Compound & Symmetry & Theory & Result \\
\hline
Ag2ZnSiTe4 & I-42m & r²SCAN+rVV10 & volume of the conventional unit cell (16 atoms) 470.7 Å³ \\
AlGa$_{3}$In$_{2}$As$_{6}$ & #156 & PBE+D3(BJ) & cell volume (12 atoms) 303.5 Å³ \\
MgKP & #194 & hybrid DFT (HSE06) & unit-cell volume 165.1 Å³; number of formula units Z 2 \\
skutterudite Os$_{4}$CeP$_{12}$ & - & PBE0 & conventional cell volume (Z = 2) 521.6 Å³ \\
Ca2Co2BC & Imma & DFT (r2SCAN) & unit cell volume 389.7 Å³; number of atoms in the cell 24; volume per atom 16.24 Å³ \\
ordered CuCl$_{0.5}$I$_{0.25}$Br$_{0.25}$ & #82 & hybrid DFT (HSE06) & cell volume 368.1 Å³; number of atoms in the cell 16 \\
CoDyGe & #62 & DFT (r2SCAN) & volume of the unit cell (Z = 4) 211.8 Å³; volume per atom 17.65 Å³ \\
Zn$_{6}$Au$_{2}$PdTa$_{3}$ & #65 & r²SCAN+rVV10 & volume of the conventional unit cell (24 atoms) 365.7 Å³ \\
ZrMoN2 & C2/m & PET-MAD-S 1.6 (machine-learned potential) & conventional cell volume 272.4 Å³; number of atoms in the cell 24 \\
Ag & - & PET-MAD-S 1.6 (machine-learned potential) & volume of the unit cell 69.85 Å³; number of atoms in the cell 4 \\
MoCo2Al3 & P4/mmm & PET-OMAD-S (machine-learned potential) & unit cell volume (6 atoms) 74.68 Å³ \\
Ta$_{4}$InBi$_{3}$O$_{16}$ & #1 & hybrid DFT (HSE06) & unit cell volume 316.1 Å³; number of formula units Z 1 \\
Pt5Cu7 & Cmmm & DFT-PBEsol & unit-cell volume (Z = 2) 313.9 Å³ \\
Cd$_{4}$Br$_{5}$Cl$_{3}$ & #6 & rVV10 & cell volume 335.5 Å³; number of formula units Z 1 \\
Al$_{6}$CuRu$_{2}$ & #15 & r²SCAN+D3(BJ) & unit cell volume 582.5 Å³; number of formula units Z 4; volume per atom 16.18 Å³ \\
RuMoGe & #62 & DFT (r2SCAN) & cell volume V (12 atoms) 177.6 Å³ \\